{"formula": "AuIr2Sc3", "sg": "P4/mmm, tetragonal", "xc": "r2SCAN", "shear modulus [GPa]": 63.7, "Young's modulus [GPa]": 168, "Poisson ratio": 0.32, "density [g/cm³]": 11.3, "hydrostatic bulk modulus [GPa]": 151, "universal anisotropy index": 0.15}
{"formula": "hafnium tritelluride", "sg": "P21/m, monoclinic", "xc": "r²SCAN+rVV10", "energy of formation [eV/atom]": -0.73}
{"formula": "rocksalt scandium monoselenide", "sg": "Fm-3m, cubic", "case": "+2% biaxial strain in the (001) plane", "xc": "WC", "calculated band gap [eV]": 0.00}
{"formula": "Sn0.72In0.28O1.86 glass", "xc": "r²SCAN+rVV10", "remark": "a learned potential made the glass", "electronic dielectric constant": 4.39, "static dielectric constant": 17.0}
{"formula": "F7PuZr", "sg": "P21, monoclinic", "xc": "r²SCAN+U", "calculated least direct gap [eV]": 1.92, "calculated band gap with spin-orbit coupling [eV]": 1.76}
{"formula": "CsLiMgS2", "sg": "C2/m, monoclinic", "xc": "r²SCAN+rVV10", "electron mass (along b) [m_e]": 0.33, "electron mass (at 13° from [10−1]) [m_e]": 0.38, "electron mass (at 4° from [101]) [m_e]": 0.68}
{"formula": "NbV5W6", "sg": "Immm, orthorhombic", "xc": "r2SCAN", "reflectance (450 nm) [%]": 56, "reflectance (550 nm) [%]": 56, "reflectance (633 nm) [%]": 57, "reflectance (650 nm) [%]": 57}
{"formula": "In0.57Ga0.33Sn0.1O1.55 glass", "xc": "r²SCAN+rVV10", "remark": "a learned potential made the glass", "density [g/cm³]": 6.361, "Young's modulus [GPa]": 111, "mean coordination of the cations": 5.37, "mean bond length [Å]": 2.075, "formation energy [eV/atom]": -1.86}
{"formula": "O4Pb5", "sg": "Pmmn, orthorhombic", "xc": "r²SCAN+rVV10", "density [g/cm³]": 9.64, "energy above competing phases [meV/atom]": 13, "cohesive energy [eV/atom]": 4.11, "states at Fermi level [per eV per atom]": 0.06}
{"formula": "AlSiYZn2", "sg": "Imm2, orthorhombic", "xc": "PET-OMat-S (machine-learned potential)", "lowest optical phonon at the zone centre (negative if imaginary) [cm⁻¹]": 93.68}
{"formula": "OsTi3", "sg": "Immm, orthorhombic", "xc": "LDA", "density of states within about 0.2 eV of the Fermi level [states/eV per atom]": 1.133, "mean Fermi velocity [10⁵ m/s]": 2.645}
{"formula": "Cs2Hg3Se4", "sg": "Ibam, orthorhombic", "xc": "r²SCAN+rVV10", "bulk modulus [GPa]": 25}
{"formula": "CaFS", "sg": "Cmce, orthorhombic", "xc": "r2SCAN", "shear modulus [GPa]": 36.5, "Young's modulus [GPa]": 93.4, "Poisson ratio": 0.28, "density [g/cm³]": 2.93, "hydrostatic bulk modulus [GPa]": 70.2, "universal anisotropy index": 0.54}
{"formula": "CsH2P", "sg": "Imm2, orthorhombic", "xc": "HSE06", "volume [Å³/atom]": 27.3}
{"formula": "Al5P4Sb", "sg": "R3m", "xc": "PET-OMat-S (machine-learned potential)", "lowest optical phonon at the zone centre (negative if imaginary) [cm⁻¹]": 53.93}
{"formula": "Ca2PdPt4Sb3", "sg": "P-4m2", "xc": "r2SCAN", "states at the Fermi level [per eV per atom]": 0.47}
{"formula": "film of crystalline Ti on amorphous HfSiO4, interfacial oxygen 7 nm⁻²", "xc": "r²SCAN with HSE06 band edges", "remark": "a learned potential made the glass; doubtful", "hole barrier [eV]": 4.58}
{"formula": "LuBiO4", "sg": "P21/c", "xc": "r²SCAN+SOC", "remark": "The undoped crystal's own electrons and holes change the coefficient by 10 μV/K or more up to 10¹⁹ per cm³ at 900 K, and the second set's often at heavier doping and lower temperature too. Those values, of which some even have their sign reversed, hang on the gap, and on giving electrons and holes the same relaxation time. r2SCAN usually makes a gap too narrow. HSE06 gives these bands a gap of 2.15 eV; The holes are so heavy that they may hop rather than move in bands, which the calculation assumes", "undoped Seebeck coefficient (best conducting, 900 K) [μV/K]": -536, "undoped Seebeck coefficient (second, 900 K) [μV/K]": -606, "undoped Seebeck coefficient (third, 900 K) [μV/K]": -605}
{"formula": "Al2MnPt9", "sg": "P4/mmm, tetragonal", "xc": "r2SCAN", "quadrupole coupling size (Al) [MHz]": 0.275, "highest NQR line (Al) [MHz]": 0.083}
{"formula": "FeSi-type ruthenium monosilicide", "case": "at 300 K", "xc": "r2SCAN", "median free path (heat carriers) [nm]": 69, "median speed (heat carriers) [km/s]": 3.6, "median lifetime (heat carriers) [ps]": 16}
{"formula": "Ga2Te3", "sg": "Cc", "xc": "HSE06 with spin-orbit coupling where it matters, at 300 K", "density-of-states mass of the electrons in HSE06 [mₑ]": 0.63}
{"formula": "Fe13Si2", "sg": "C2/m", "case": "(100) surface, 11.3 Å film", "xc": "HSEsol", "density of states within about 0.2 eV of the Fermi level [states/eV per atom]": 0.287, "spin polarisation near the Fermi level [%]": -31.76, "largest spin moment on one atom [μB]": 3.104}
{"formula": "Sr2Eu(PO4)2", "sg": "R-3m", "xc": "r2SCAN", "mean electron mass [m_e]": 0.48}
{"formula": "Li(110)/SrF2(111) interface", "xc": "r²SCAN+rVV10", "remark": "this method failed a lab check: a work of adhesion's change between two substrates", "work of separation [J/m²]": 0.45, "work of adhesion (at most twice the metal's surface energy) [J/m²]": 0.45, "contact angle [degrees]": 100}